Calculated properties

With r²SCAN+SOC, we obtain for FeRhPt2 (I4/mmm) an anisotropy constant K of 17.3 MJ/m³, an E_MCA of 6.2 meV per magnetic atom, a magnetocrystalline anisotropy field μ₀H_A of 42 T, a hardness parameter κ of 4.48, a theoretical (BH)_max of 216 kJ/m³ and a total spin magnetisation (μ₀M_spin) of 1.04 T.

Calculations on Zr on Y's site in Y2ScN3 (P-3m1) (in the growth that favours it most) with r²SCAN with HSE06 band edges (remark: further charges may be stable; Its formation energy is below zero at every Fermi level, so either the crystal takes up this defect in bulk, or a competing phase that would limit it isn't listed) yield an E_form (EF at midgap) of -0.84 eV.

Calculations on AuPtSrBa (P3m1, #156) with DFT (r2SCAN) yield a volume-normalised absorption cross-section of a small spherical particle in water over 400–700 nm of 25 μm²/μm³ and a volume-normalised absorption cross-section of a small spherical particle in water over 700–1350 nm of 9.4 μm²/μm³.

Calculations on Co4Pt5 (I4/mmm) with DFT (r2SCAN) yield an E_form of -0.10 eV per atom.